Calculated properties

crystal	space group	functional	wavelength of the reflectance dip [nm]	dip reflectivity R_dip [%]
PtSb3Ti5	P6_3/mcm, #193	r2SCAN meta-GGA	410	41
MgRh2Sn	Fm-3m, #225	r2SCAN meta-GGA	650	47